r²SCAN+rVV10 gives CuSn2TeS3 (space group R-3m) a linear pressure coefficient of Eg of -142 meV/GPa, a theoretical volume deformation potential of the band gap aV of 6.08 eV, a theoretical V(∂Eg^dir/∂V) of 3.52 eV and a bulk modulus −V(∂P/∂V) of 42.8 GPa. HSE06 + spin-orbit coupling predicts that holes in RbGeBr3 (space group Pna21) has a Seebeck coefficient (1e+18 cm⁻³ doping, 600 K) of 441 uV/K, a Seebeck coefficient (1e+19 cm⁻³ doping, 600 K) of 249 uV/K and a Seebeck coefficient (1e+20 cm⁻³ doping, 600 K) of 95 uV/K. r²SCAN+rVV10 gives monoclinic C₁₁H₁₄N₂O₄S (space group P2₁, No. 4) an E_hull of 217 meV per atom, a cohesive energy per atom of 4.71 eV per atom and a ρ of 1.50 g/cm3. DFT (r2SCAN) gives tetragonal Zn₄PtRh₂ (space group I4/mmm, No. 139) a Rh 4d orbital occupancy per atom of 8.8, a Rh 4d-band center vs. EF (occupied states) of -2.12 eV, a Pt 5d orbital occupancy per atom of 9.3, a Pt 5d-band center vs. EF (occupied states) of -3.56 eV, a Zn 3d orbital occupancy per atom of 10 and a Zn 3d-band center vs. EF (occupied states) of -7.07 eV. r²SCAN+D4 gives Se_N (site 2 of 2) in orthorhombic MgSiN₂ (space group Pna2₁, No. 33) (doped with 12.5% selenium) a net spin magnetisation per cell of 1 μ_B and a largest local magnetic moment (spin contribution) of 0.122 μ_B. DFT (r2SCAN) predicts that trigonal VTiCP (space group P3̄m1, No. 164) has an EFG Vzz (Ti) of 0.18 ×10²¹ V/m², a quadrupole asymmetry parameter for titanium of 0.00, a magnitude of e²qQ/h at the Ti site of 1.10 MHz, a highest nuclear quadrupole resonance frequency of titanium of 0.235 MHz, an EFG Vzz (V) of -0.43 ×10²¹ V/m² and a quadrupole asymmetry parameter for vanadium of 0.00. r²SCAN+rVV10 gives TlSb(CO3)2 (space group C2/c) a hole effective mass mh* at 5° to the [101] axis of 0.83 m0, a mh* along b of 2.4 m0 and a hole effective mass mh* at 15° to the [101̄] axis of 4.2 m0. DFT (r2SCAN) predicts that cubic SnHfCaSrO₆ (space group F4̄3m, No. 216) has a linear pressure coefficient of Eg of 55.2 meV/GPa, a theoretical volume deformation potential of the band gap aV of -9.59 eV, a theoretical V(∂Eg^dir/∂V) of -9.59 eV and a bulk modulus −V(∂P/∂V) of 174 GPa. DFT (r2SCAN) gives Fe2Co3Si (space group Cmmm) a DOS at EF of 0.29 per eV per atom. DFT (r2SCAN) predicts that orthorhombic Sn₂NdBaS₆ (space group Pmc2₁, No. 26) has a nearest-neighbour bond length d(Sn–S) of 2.45 Å, a nearest-neighbour bond length d(Nd–S) of 2.88 Å and a nearest-neighbour bond length d(Ba–S) of 3.15 Å. DFT (r2SCAN) gives Rh2(SO4)3 (space group R-3) (at 600 K) a percentage ratio of third-order to harmonic forces under classical thermal sampling of 19. DFT (r2SCAN) gives Ca2MgNi4Sb3 (space group P-4m2) a DOS at EF of 0.51 per eV per atom. r²SCAN + spin-orbit coupling gives C11H16Cl2N2O2Zn (space group P-1) a valence-band spin splitting of 0.00 meV, a VB spin-splitting coefficient α of 0.00 eV Å, a conduction-band spin splitting of 0.00 meV and a conduction-band spin-splitting constant α of 0.00 eV Å. DFT (r2SCAN) gives TaNbGaC (space group P-6m2) a ρλ along the worst axis of 32.2 ×10⁻¹⁶ Ω m². r²SCAN+rVV10 predicts that CTe2 (space group P41212) (at 2 GPa) has a volume of 23 Å³ per atom. DFT (r2SCAN) predicts that cubic ReSmRa₂O₆ (space group Fm3̄m, No. 225) has a total magnetic moment without the 4f contribution of 0.00 μB per formula unit. DFT (r2SCAN) gives fluorite-type Al₂Cu a ρ of 4.14 g/cm3, an energy relative to competing phases of -51 meV per atom, a cohesive energy per atom of 3.90 eV per atom and a Fermi-level density of states of 0.27 per eV per atom. In the lab, Al2Cu (θ, I4/mcm) shows a density of 4.36 g/cm³. r²SCAN+rVV10 predicts that glassy silicon boron aluminum oxynitride (B/(Si+B+Al) = 0.31, Al/(Si+B+Al) = 0.07, N/(N+O) = 0.62) (remark: a learned potential made the glass) has a Born effective charge averaged over Al atoms of 2.81 e, a Born effective charge averaged over B atoms of 2.03 e, a Born effective charge averaged over N atoms of -2.16 e, a Born effective charge averaged over O atoms of -1.86 e and a Born effective charge averaged over Si atoms of 3.21 e. DFT (r2SCAN) gives orthorhombic AuPdRhPu (space group Pmmm, No. 47) a formation enthalpy of -0.6 eV per atom. r²SCAN with HSE06 band edges predicts that V_Rb in triclinic RbH₂I₃O₉ (space group P1, No. 1) (Wyckoff position 1a at (0, 0, 0), chemical potentials set by the host's decomposition phases) (remark: further charges may be stable) has a formation energy (charge 0, Fermi level at VBM) of 1.43 eV and a formation energy (charge -1, Fermi level at VBM) of 2.48 eV. r²SCAN+U gives NiFeGaO4 (space group P4122) an E_hull of 16 meV per atom and a ρ of 5.71 g/cm3. r²SCAN+rVV10 gives monoclinic HfInCuTe₃ (space group P2₁/m, No. 11) a magnitude of e²qQ/h at the In site of 71.8 MHz, a highest nuclear quadrupole resonance frequency of indium of 12.0 MHz, an EFG Vzz (Hf) of -7.12 ×10²¹ V/m², a quadrupole asymmetry parameter for hafnium of 0.12, a magnitude of e²qQ/h at the Hf site of 581 MHz and a highest nuclear quadrupole resonance frequency of hafnium of 124 MHz. r²SCAN+U+rVV10 gives monoclinic FeO₂ (space group C2/m, No. 12) a theoretical direct gap Eg^dir of 1.63 eV. DFT (r2SCAN) gives orthorhombic VYB₄ (space group Pbam, No. 55) a ρλ along the worst axis of 73.6 ×10⁻¹⁶ Ω m². DFT (r2SCAN) gives cubic GaCuHfSc (space group F4̄3m, No. 216) a theoretical electronic band gap of 0.0 eV. DFT (r2SCAN) gives orthorhombic Al₂CuLa (space group Cmcm, No. 63) a magnitude of e²qQ/h at the Cu site of 4.64 MHz and a highest nuclear quadrupole resonance frequency of copper of 2.67 MHz. DFT (r2SCAN) gives tetragonal ZnRuCoTi (space group P4mm, No. 99) a bare intraband plasma frequency ħω_p of 2.98 eV, a lowest of the three principal unscreened plasma energies of 1.56 eV, a lowest plasmon frequency of 13.62 eV, an absorptance averaged over the solar spectrum in the opaque limit of 44 %, a T_lum (film thickness 10 nm) of 18 % and a hyperbolic bandwidth of 0.00 eV. r²SCAN+U predicts that a (011̄)-oriented surface of triclinic MnBaP₂O₇ (space group P1̄, No. 2) (terminated by O over O and Ba) has a magnetization integrated within the sphere around each topmost Mn atom of 4.13 μ_B. DFT (r2SCAN) gives Zr substituting for Nb in Ti4NbAl11 (space group P4mm) (1 in 4) an electronic density of states near the Fermi level (within about 0.4 eV) of 0.403 states/eV per atom. hybrid DFT (HSE06) predicts that monoclinic SnAgAuBaGe (space group C2, No. 5) has an electronic density of states near the Fermi level (within about 0.4 eV) of 0.331 states/eV per atom and a max. Γ phonon freq. (computed cell) of 174.2 cm⁻¹. hybrid DFT (HSE06) predicts that tetragonal GaAlIr₂Fe₂Ti₂ (space group P4̄m2, No. 115) (superlattice, 1/1 stacking) has a ρ of 10.89 g/cm3, a mean nearest-neighbor separation of 2.569 Å, a lattice parameter along the a axis of 4.202 Å, a c lattice constant of 5.948 Å, an average distance from Ga to its 8 nearest neighbors of 2.581 Å and an average distance from Al to its 8 nearest neighbors of 2.567 Å. r²SCAN+rVV10 predicts that orthorhombic NbCuCs₂S₄ (space group Fddd, No. 70) has a mean Bader atomic volume of cesium of 38.2 Å3, a mean Bader atomic volume of copper of 13.8 Å3, a mean Bader atomic volume of niobium of 14.0 Å3 and a mean Bader atomic volume of sulfur of 34.0 Å3.